Simulation summary

Compound & Symmetry & Theory & Result \\
\hline
AgAu₃Sn₂Ti₂Te₈ & C2, no. 5 & r2SCAN & cell volume V (32 atoms) 1054 Å³ \\
LiCuZnTe₂ & P3m1, no. 156 & HSE06 & cell volume V 116.3 Å³; number of atoms in the cell 5 \\
TiRu2 & Cmmm & SG4 & cell volume V (12 atoms) 168.6 Å³; volume per atom 14.05 Å³ \\
NaBa₂O & Cmme, no. 67 & r2SCAN+rVV10 & cell volume V (16 atoms) 710.1 Å³; volume per atom 44.38 Å³ \\
Ti₂Ta₂SiB₆ & P-6m2, no. 187 & r2SCAN & cell volume V (11 atoms) 110.2 Å³ \\
NiAs-type BaO & P6₃/mmc, no. 194 & r2SCAN+D3(BJ) & cell volume V (Z = 2) 81.18 Å³ \\
Y2Al2Ge3 & C2/m & r2SCAN & cell volume V (Z = 4) 596.4 Å³ \\
K2NbCl4F2 & C2/m & r2SCAN+rVV10 & cell volume V 419.2 Å³; number of formula units Z 2 \\
TaSnSi₆C₄Ge₄ & Amm2, no. 38 & GFN1-xTB (tight binding) & cell volume V 511.2 Å³; number of formula units Z 2; volume per atom 15.98 Å³ \\
Hf4InAl & P-6m2 & LAK & cell volume V 128.9 Å³; number of formula units Z 1 \\
FeHfF₆ & R-3m, no. 166 & r2SCAN+rVV10 & cell volume V (hexagonal axes) 396.0 Å³; number of atoms in the cell 24 \\
Ti6InSb & Amm2 & r2SCAN & cell volume V 287.5 Å³; number of formula units Z 2 \\
Ti₆RuGa₃ & P2₁/m, no. 11 & r2SCAN & cell volume V (Z = 2) 312.0 Å³ \\
SrB6 & Pm-3m & PBE+D3(BJ) & cell volume V 72.04 Å³; number of atoms in the cell 7 \\
GaAlO3 & R32 & LDA & cell volume V (hexagonal axes, 30 atoms) 267.6 Å³; volume per atom 8.921 Å³ \\
Ba₇Cu₂₄ZnO₃₂ & P1, no. 1 & r2SCAN+U & cell volume V (64 atoms) 940.8 Å³ \\